Li2CaNpF8 [C2] / r²SCAN / electron density-of-states effective mass: 32 mₑ / N_c at room temperature: 4.5e+21 cm⁻³ / CB1–CB2 separation within the CBM spin channel: 0.16 eV / valence-band density-of-states effective mass: 32 mₑ / N_v at room temperature: 4.6e+21 cm⁻³ / separation of the two highest valence bands in the VBM spin channel: 0.05 eV
monoclinic TiS2I2 [No. 12], nanosheet, 1 ML / HSE12s / calculated E_gap: 1.77 eV
rhombohedral Ir4ZrSc3 [No. 166] / r²SCAN / ħω_p: 4.93 eV / RMS Fermi velocity: 6.13 ×10⁵ m/s / interconnect figure of merit ρλ: 13.6 ×10⁻¹⁶ Ω m² / ħω_p,min: 4.90 eV / largest intraband plasma frequency: 4.95 eV / resistivity × MFP along the best axis: 13.5 ×10⁻¹⁶ Ω m²
cubic Cr3Ta3C [No. 227] / r²SCAN / bulk modulus: 273 GPa